MoCrSc2N4 (C2, No. 5) was studied in r²SCAN, where its unit cell volume (Z = 4) equals 332.8 Å³ and its volume per atom equals 10.40 Å³.
Ir7Rh5 (C2/m, No. 12) was studied in r²SCAN, where its unit cell volume equals 336.2 Å³, its number of atoms in the cell equals 24 and its volume per atom equals 14.01 Å³.